Task: estimate the r2SCAN result for a dilute Hf solute in 211 MAX phase vanadium aluminium carbide (remark: it replaces V).
Answer: heat of solution at saturation 0.97 eV and change of volume 7.2 Å³ per solute atom

Task: estimate the r2SCAN result for the dilute point defect O<sub>B</sub> in CrB-type nickel monoboride.
Answer: heat of solution at saturation 5.74 eV and change of volume 5.1 Å³ per solute atom

Task: estimate the r2SCAN result for the dilute point defect B<sub>C</sub> in molybdenum hemicarbide in Pbcn.
Answer: heat of solution at saturation 0.52 eV and change of volume 1.6 Å³ per solute atom

Q: What does r2SCAN give for a dilute Cu solute in diyttrium tricarbide in I-43d (remark: it replaces C)?
A: The heat of solution at saturation is 1.78 eV, the change of volume is 8.0 Å³ per solute atom and the strongest binding with a neighbouring vacancy is 2.13 eV.

Task: estimate the r2SCAN result for a dilute Ga solute in MnFeGe in P-3m1 (remark: it replaces Ge).
Answer: heat of solution at saturation 0.07 eV and change of volume -0.9 Å³ per solute atom